Computed values

Nb2Al3 (P4/m) by PBEsol+DMFT => linear specific heat coefficient γ 8.220 mJ/(mol K²)
chromium diphosphide (CrP2) (C2/m, No. 12), (100)-oriented surface, film thickness 10.6 Å by PBEsol+DMFT => linear specific heat coefficient γ 4.260 mJ/(mol K²)
Hf3VN (Pm-3m, No. 221), in the unit cell of Hf3TiN by PBEsol+DMFT => linear specific heat coefficient γ 17.030 mJ/(mol K²)
TaPd(110) (P4/nmm, No. 129), film thickness 7.0 Å by PBEsol+DMFT => linear specific heat coefficient γ 3.752 mJ/(mol K²)